## beta-MgMoO4 (C2/m), O vacancy, site 8j at 0.14 0.36 0.61
r2SCAN with HSE06 band edges results
unpaired electron count at charge +2: 0.00
unpaired electron count at charge +1: 1
unpaired electron count at charge 0: 0.00

## SrZn2(AsO4)2 (P21/c), As vacancy, site 4e at 0.45 0.7 0.06
r2SCAN with HSE06 band edges results
unpaired electron count at charge +3: 0.00
unpaired electron count at charge +2: 1
unpaired electron count at charge +1: 0.00
unpaired electron count at charge 0: 1
unpaired electron count at charge -1: 0.00
unpaired electron count at charge -2: 1

## In<sub>2</sub>MgS<sub>4</sub> (Fd-3m, cubic), sulfur-on-indium antisite
r2SCAN with HSE06 band edges results
remark: further charges may be stable
unpaired electron count at charge +1: 0.00
unpaired electron count at charge 0: 1
unpaired electron count at charge -1: 0.00
unpaired electron count at charge -3: 0.00

## MgBaAsF (P4/nmm, tetragonal), arsenic vacancy defect
r2SCAN with HSE06 band edges results
remark: further charges may be stable
unpaired electron count at charge +2: 1
unpaired electron count at charge +1: 0.00
unpaired electron count at charge 0: 1

## Al2Sn(BO3)2F2 (I41/amd), Mg on Al's site
r2SCAN with HSE06 band edges results
remark: further charges may be stable
unpaired electron count at charge 0: 1
unpaired electron count at charge -1: 0.00

## KLi4NbO5 (P-1), Mg on Li's site, site 2i at 0.16 -0.0 0.38
r2SCAN with HSE06 band edges results
remark: further charges may be stable
unpaired electron count at charge +1: 0.00
unpaired electron count at charge 0: 1

## orthorhombic TiY<sub>2</sub>O<sub>5</sub> (Pnma, orthorhombic), interstitial titanium
r2SCAN with HSE06 band edges results
remark: further charges may be stable
unpaired electron count at charge +4: 0.00
unpaired electron count at charge +3: 1
unpaired electron count at charge +2: 2
unpaired electron count at charge +1: 1

## melilite-type ZnBa<sub>2</sub>Ge<sub>2</sub>O<sub>7</sub>, substitutional nitrogen on the oxygen site, Wyckoff site 2c, atomic coordinates 0, 0.5, 0.84
r2SCAN with HSE06 band edges results
unpaired electron count at charge +2: 1
unpaired electron count at charge +1: 0.00
unpaired electron count at charge 0: 1
unpaired electron count at charge -1: 0.00